First-principles data

r2SCAN+rVV10 with HSE06 band edges gives F-43m CdTe(110) on Cmce BaB2Se6(001) a valence offset (film less substrate) of 0.53 eV and a conduction offset (film less substrate) of -0.77 eV.
r2SCAN meta-GGA predicts that Ca2Ni2Zn in Immm, #71 has an absorption of a small sphere in water (400 to 700 nm) of 19 μm²/μm³ and an absorption of a small sphere in water (700 to 1350 nm) of 7.1 μm²/μm³.
r2SCAN meta-GGA gives HfNb2Te6 in P-31m, #162 a density of states within about 0.2 eV of the Fermi level of 0.598 states/eV per atom.
r2SCAN meta-GGA gives Gd2W4O15 in P2_1/c, #14 a mean Bader charge (Gd) of 2.31 e, a mean Bader charge (W) of 3.01 e and a mean Bader charge (O) of -1.11 e.